Simulation summary

FeIn₂AlO₆ in R3 by r2SCAN+U and HSE06 (remark: signs depend on the cell's orientation) -> piezoelectric strain tensor component d11 0.6 pC/N, piezoelectric strain tensor component d14 -0.5 pC/N, piezoelectric strain tensor component d15 -6.4 pC/N, piezoelectric strain tensor component d22 -0.9 pC/N, piezoelectric strain tensor component d31 0.5 pC/N, piezoelectric strain tensor component d33 -9.0 pC/N